Simulation summary

Calculations on SrBiPuO6 in P-31c with DFT (r2SCAN) yield a magnetization M of 0.00 μ_B/atom.
Calculations on Hf2VGa2 in P4/mbm, tetragonal with DFT (r2SCAN) yield a magnetization M of 0.00 μ_B/atom.
Calculations on rubidium iron molybdate in P-3m1, trigonal with PBE+U (remark: in its own antiferromagnetic order) yield a magnetization M of 0.00 μ_B/atom.
Calculations on TaCo3B2 in P2_1/m, monoclinic with DFT (r2SCAN) (remark: the magnetic order is undecided) yield a magnetization M of 0.00 μ_B/atom.
Calculations on CsCl-type NiMn (uniaxial strain ∥ [001]: -1%) with DFT (r2SCAN) yield a magnetization M of 2.41 μ_B/atom.
Calculations on Fe6Zn in I4/mmm, tetragonal with DFT (r2SCAN) yield a magnetization M of 2.27 μ_B/atom.
With DFT (r2SCAN), we obtain for Ni4Pd4Cu in I4/mmm, tetragonal (remark: the magnetic order is undecided) a magnetization M of 0.00 μ_B/atom.
Calculations on Ti3Co5 in Cmmm, orthorhombic with DFT (PBEsol) yield a magnetization M of 0.07 μ_B/atom.
With r2SCAN+U, we obtain for Sr3AcV2O8 in C2, monoclinic a magnetization M of 0.00 μ_B/atom.
Calculations on Fr3Be2F8 in R-3m, rhombohedral with DFT (r2SCAN) yield a magnetization M of 0.08 μ_B/atom.
With DFT (r2SCAN), we obtain for BaPd5Si12 in C2/m, monoclinic a magnetization M of 0.00 μ_B/atom.
With r2SCAN+rVV10, we obtain for LaY4Te6 in Cmcm, orthorhombic a magnetization M of 0.00 μ_B/atom.